Computed values

Calculations on Tl3UCl7 [P1] with r²SCAN+U yield a volume of the conventional unit cell of 355.4 Å³ and a number of formula units Z of 1.
With r2SCAN meta-GGA, we obtain for WMn5Al6Si6 [P4mm] a volume of the conventional unit cell of 222.3 Å³ and a number of atoms in the cell of 18.
With rigid-ion Morse (force field), we obtain for Mg2SiO4 [No. 70] a volume of the conventional unit cell of 610.7 Å³ and a number of atoms in the cell of 56.
With r²SCAN+rVV10, we obtain for K2Ca2Si2O7 [No. 12] a volume of the conventional unit cell (Z = 4) of 748.3 Å³.